* XeC2O4F2 (C2/m, No. 12): rVV10 shortest Xe nearest-neighbour distance 2.057 Å, maximum first-shell Xe–neighbour separation r_max 2.057 Å